Calculated properties

Crystal & Symmetry & Functional & Long-wavelength index of refraction & High-frequency dielectric constant & Index of refraction n for 589 nm light & Long-wavelength birefringence & 589 nm birefringence & Absorption threshold for vertical transitions at α = 1 μm⁻¹ [eV] \\
\hline
Cd2Si2AsP3 & C2 & r2SCAN shifted to the HSE06 gap & 3.08 & 9.51 & 3.49 & 0.044 & 0.029 & 2.55 \\